First-principles data

r²SCAN+rVV10 run on Hf2Te4Ti in No. 12 finished: magnitude of the Ti quadrupole coupling constant = 19.4 MHz, frequency of the uppermost Ti NQR line = 4.17 MHz
r²SCAN with HSE06 band edges run on GeP4SiZn2 in No. 82, iron-on-zinc substitution (Fe_{Zn}), 2c position, (x, y, z) = (0, 0.5, 0.25), growth chemical potentials minimizing the defect's E_form finished: ΔEf(q = +2) with the Fermi energy at the VBM = 1.47 eV, ΔEf(q = +1) with the Fermi energy at the VBM = 0.90 eV, ΔEf(q = 0) with the Fermi energy at the VBM = 1.16 eV, ΔEf(q = -1) with the Fermi energy at the VBM = 2.35 eV, ΔEf(q = -2) with the Fermi energy at the VBM = 4.74 eV
r²SCAN run on PRu2Sb3 in No. 6 finished: vibrational Helmholtz free energy at 50 K = 35 meV per atom, vibrational Helmholtz free energy at 100 K = 32 meV per atom, vibrational Helmholtz free energy at 200 K = 16 meV per atom, vibrational Helmholtz free energy at 298 K = -11 meV per atom, vibrational Helmholtz free energy at 600 K = -135 meV per atom, vibrational Helmholtz free energy at 1000 K = -358 meV per atom
MACE-MPA-0 (machine-learned potential) run on Sn2Zr in No. 63 finished: lowest q = 0 optical phonon frequency ν_opt (minus sign if imaginary) = 73.69 cm^-1
r²SCAN run on Ag5Al5La2 in No. 47 finished: average volume per atom = 20.0 Å^3/atom
r²SCAN+rVV10 run on Im-3m Ta(100) on Fm-3m ScN(100) finished: shortest interatomic distance across the interface = 2.08 Å, dipole potential step across the interface = 1.14 eV
r²SCAN run on CaAlF5 in P21/c, at 300 K finished: 50% thermal conductivity accumulation frequency = 80 cm^-1, 90% thermal conductivity accumulation frequency = 422 cm^-1
r²SCAN with HSE06 band edges run on Be2CdSe3 in No. 43, fluorine-on-selenium substitution (F_{Se}), Wyckoff position 16b at (0.03, 0.42, 0.62), most favourable chemical potential limit for the defect (remark: further charges may be stable) finished: ΔEf(q = +1) with the Fermi energy at the VBM = 0.20 eV, ΔEf(q = 0) with the Fermi energy at the VBM = 2.00 eV, ΔEf(q = -1) with the Fermi energy at the VBM = 3.73 eV
r²SCAN run on Y2Pt6Al in C2/m finished: average volume per atom = 18.0 Å^3/atom
r²SCAN run on AgAuBaMg2 in No. 107 finished: electric field gradient Vzz at Ba = 1.56 ×10²¹ V/m², quadrupole asymmetry parameter for barium = 0.00, magnitude of the Ba quadrupole coupling constant = 8.93 MHz, frequency of the uppermost Ba NQR line = 4.46 MHz, electric field gradient Vzz at Mg = 0.34 ×10²¹ V/m², quadrupole asymmetry parameter for magnesium = 0.63
HSE06 + SOC run on Ag2La2O2SSe in No. 99, free holes finished: Seebeck coefficient (1e+18 cm⁻³ doping, 300 K) = 465 μV/K, Seebeck coefficient (1e+19 cm⁻³ doping, 300 K) = 274 μV/K, Seebeck coefficient (1e+20 cm⁻³ doping, 300 K) = 129 μV/K, Seebeck coefficient (1e+21 cm⁻³ doping, 300 K) = 48 μV/K
r²SCAN run on CsRb2TiF7 in P4/mbm finished: average volume per atom = 18.3 Å^3/atom
r²SCAN run on Ba2CuO6Os in No. 139 (remark: may be too low, without LO-TO splitting) finished: upper limit of the phonon spectrum = 680 cm^-1
r²SCAN run on Lu3CuO6 in P-1, at 600 K finished: 3rd-order/2nd-order force ratio in percent for thermal displacements with classical statistics = 21, Γ_4ph as a percentage of Γ_total for heat-carrying phonons = 11, coherence contribution to lattice thermal conductivity in percent = 13
GGA-PBEsol run on In2AuSn2 in P3m1 finished: (ρλ)_c = 10.81 10⁻¹⁶ Ω m²
r²SCAN run on Au2Mg2YZn2 in No. 166 finished: CIE L* = 79, CIELAB a* (+ red, − green) = 15, b* = 10, chroma C* = 18